{"compound": "rhombohedral RbSnAs", "space_group": "R3m", "method": "MACE-MPA-0 (machine-learned potential)", "min. optical phonon freq. at Γ (imag. as negative) [1/cm]": 58.23}
{"compound": "Ta2WCN2", "space_group": "Pm", "method": "GGA-PBEsol", "min. optical phonon freq. at Γ (imag. as negative) [1/cm]": 133.7, "EPC constant λ": 0.171, "electron mean free path at 300 K [nm]": 19.99}
{"compound": "tetragonal LiFe2SiP", "space_group": "I4mm", "method": "SevenNet-l3i5 (machine-learned potential)", "min. optical phonon freq. at Γ (imag. as negative) [1/cm]": 171.0}
{"compound": "ZrHfS3Te", "space_group": "P3m1", "system": "+0.5% biaxial strain in the (0001) plane", "method": "r2SCAN+rVV10", "min. optical phonon freq. at Γ (imag. as negative) [1/cm]": 18.39}
{"compound": "trigonal CoPdAu2In", "space_group": "P3m1", "method": "HSE", "remark": "not the ground state", "min. optical phonon freq. at Γ (imag. as negative) [1/cm]": 80.97}
{"compound": "rhombohedral Ba2AsCl", "space_group": "R-3m", "system": "at the lattice parameters of Ba2PCl", "method": "LDA", "min. optical phonon freq. at Γ (imag. as negative) [1/cm]": 81.13}
{"compound": "monoclinic cesium uranyl tetrachloride", "space_group": "C2/m", "system": "+1.5% equibiaxial strain in (001)", "method": "r²SCAN", "min. optical phonon freq. at Γ (imag. as negative) [1/cm]": 36.36, "ε_∞ (isotropic average)": 2.730, "long-wavelength index of refraction (isotropic average)": 1.652, "lab value": "unstrained Cs2UO2Cl4 (C2/m): refractive index = 1.674 (at 589 nm, middle principal value)"}
{"compound": "AgCu2SbSe4", "space_group": "I-42m", "method": "SevenNet-l3i5 (machine-learned potential)", "min. optical phonon freq. at Γ (imag. as negative) [1/cm]": 34.96}
{"compound": "triclinic Ag2Zn2AlGaSe6", "space_group": "P1", "method": "PET-OMAD-S+D3(BJ) (machine-learned potential)", "min. optical phonon freq. at Γ (imag. as negative) [1/cm]": 32.82}
{"compound": "hexagonal Ni2Co3Pd", "space_group": "P-6m2", "method": "PET-OMat-S (machine-learned potential)", "min. optical phonon freq. at Γ (imag. as negative) [1/cm]": 68.38}
{"compound": "orthorhombic CoPdB2", "space_group": "Amm2", "method": "HSE", "min. optical phonon freq. at Γ (imag. as negative) [1/cm]": 186.1}
{"compound": "CeFeGe3", "space_group": "I4mm", "system": "+1% uniaxial strain along [001]", "method": "CHGNet 0.3.0 (machine-learned potential)", "min. optical phonon freq. at Γ (imag. as negative) [1/cm]": 38.53}
{"compound": "4H hexagonal elemental silver", "system": "+2% equibiaxial strain in (0001)", "method": "PET-OMAD-S (machine-learned potential)", "min. optical phonon freq. at Γ (imag. as negative) [1/cm]": 63.46}
{"compound": "monoclinic ScMo5", "space_group": "C2/m", "system": "under an applied pressure of 3 GPa", "method": "MACE-MPA-0 (machine-learned potential)", "min. optical phonon freq. at Γ (imag. as negative) [1/cm]": 126.2}
{"compound": "tetragonal WRu3Al2", "space_group": "P4/mmm", "system": "+2% biaxial (100) strain at constant perpendicular cell length", "method": "HSE", "min. optical phonon freq. at Γ (imag. as negative) [1/cm]": 101.1}
{"compound": "monoclinic CaNb2Se6", "space_group": "C2/m", "method": "GGA-PBEsol", "min. optical phonon freq. at Γ (imag. as negative) [1/cm]": 26.57}
{"compound": "rhombohedral HfSHCl", "space_group": "R3m", "method": "rev-vdW-DF2", "min. optical phonon freq. at Γ (imag. as negative) [1/cm]": 178.7}
{"compound": "CuAu-ordered CuAlSe2", "space_group": "P-4m2", "system": "+1.6% uniaxial strain along [110]", "method": "vdW-DF-cx", "remark": "doubtful: differences from other cells or methods may come from unequal k-meshes, smearings or other settings", "min. optical phonon freq. at Γ (imag. as negative) [1/cm]": 54.52}
{"compound": "Y2ZrAs3", "space_group": "I4/mmm", "method": "r²SCAN", "min. optical phonon freq. at Γ (imag. as negative) [1/cm]": 85.02}
{"compound": "NaLi2Zr3Rh3Sn3", "space_group": "Imm2", "system": "at 6 GPa", "method": "GGA-PBEsol", "min. optical phonon freq. at Γ (imag. as negative) [1/cm]": 103.9}
{"compound": "tetragonal In2Ga2AsSb3", "space_group": "P-4m2", "method": "HSEsol", "min. optical phonon freq. at Γ (imag. as negative) [1/cm]": 45.62}
{"compound": "cubic Zn3PtSn8", "space_group": "Pm-3m", "method": "MACE-MPA-0 (machine-learned potential)", "min. optical phonon freq. at Γ (imag. as negative) [1/cm]": 35.01}
{"compound": "TaRhPt", "space_group": "Imm2", "method": "HSE", "remark": "doubtful: it relaxed to a cell whose proportions differ from the given one's by over 8%", "min. optical phonon freq. at Γ (imag. as negative) [1/cm]": 112.4}
{"compound": "C40 chromium disilicide", "method": "SevenNet-l3i5 (machine-learned potential)", "min. optical phonon freq. at Γ (imag. as negative) [1/cm]": 121.2}
{"compound": "orthorhombic Na2V2Br5Cl", "space_group": "Amm2", "method": "r²SCAN", "remark": "not the ground state", "min. optical phonon freq. at Γ (imag. as negative) [1/cm]": -63.26}
{"compound": "GeSn11", "space_group": "P31m", "method": "GFN1-xTB (tight binding)", "min. optical phonon freq. at Γ (imag. as negative) [1/cm]": 10.69}
{"compound": "rhombohedral GaAl3BAs5", "space_group": "R3m", "system": "-1.5% equibiaxial strain in (0001)", "method": "GGA-PBEsol", "min. optical phonon freq. at Γ (imag. as negative) [1/cm]": 45.11}
{"compound": "monoclinic In5N2PSbAs", "space_group": "Cm", "method": "PET-MAD-S 1.6 (machine-learned potential)", "min. optical phonon freq. at Γ (imag. as negative) [1/cm]": 45.72}
{"compound": "monoclinic Y2C3N6", "space_group": "C2/m", "method": "GGA-PBEsol", "min. optical phonon freq. at Γ (imag. as negative) [1/cm]": 108.9, "ε_∞ (isotropic average)": 4.645, "direction-averaged lattice contribution to the thermal conductivity at 300 K [W/(m·K)]": 9.291, "direction-averaged lattice contribution to the thermal conductivity at 300 K with every element isotopically pure [W/(m·K)]": 9.294, "long-wavelength index of refraction (isotropic average)": 2.155}
{"compound": "tetragonal ZnInAlTe4", "space_group": "I-4", "method": "GGA-PBEsol", "min. optical phonon freq. at Γ (imag. as negative) [1/cm]": 54.01}
{"compound": "NiPdAu2Sb8", "space_group": "I4/mmm", "method": "MACE-MPA-0 (machine-learned potential)", "min. optical phonon freq. at Γ (imag. as negative) [1/cm]": 33.68}
{"compound": "CdI2-type hafnium disulphide", "system": "+2.4% [1-100] uniaxial strain", "method": "r2SCAN+D3(BJ)", "min. optical phonon freq. at Γ (imag. as negative) [1/cm]": 151.1, "direction-averaged lattice contribution to the thermal conductivity at 300 K [W/(m·K)]": 12.86, "lattice thermal conductivity perpendicular to the c axis at 300 K [W/(m·K)]": 17.74, "c-axis phonon thermal conductivity κ_ph at T = 300 K [W/(m·K)]": 3.088, "direction-averaged lattice contribution to the thermal conductivity at 300 K with every element isotopically pure [W/(m·K)]": 12.94}